* RhSe2Cl7 in P21/c: r2SCAN+rVV10 conventional cell volume (40 atoms) 1045 Å³